First-principles data

LiCaCoH₆ in No. 216 by r2SCAN → unit cell volume (Z = 4) 307.6 Å³, volume per atom 8.545 Å³
MnCoGe₂ in No. 4 by r2SCAN → unit cell volume 104.1 Å³, number of atoms in the cell 8, volume per atom 13.01 Å³
Zr₅Sn₃ in No. 193 by PBEsol → unit cell volume 353.5 Å³, number of atoms in the cell 16, volume per atom 22.09 Å³
Cs3W5S10F3 in C2 by r2SCAN+rVV10 → conventional cell volume 2672 Å³, number of formula units Z 6, volume per atom 21.21 Å³
KLaRu₂O₆ in No. 38 by r2SCAN+rVV10 → unit-cell volume 241.9 Å³, number of formula units Z 2, volume per atom 12.09 Å³
La6InPb3 in Pmm2 by PBEsol → volume of the conventional unit cell 323.0 Å³, number of atoms in the cell 10, volume per atom 32.30 Å³
β-ZrNBr by r2SCAN+rVV10 → cell volume (hexagonal axes, 18 atoms) 337.0 Å³, volume per atom 18.72 Å³
LaTeBr in No. 62 by PBE → cell volume V (12 atoms) 369.2 Å³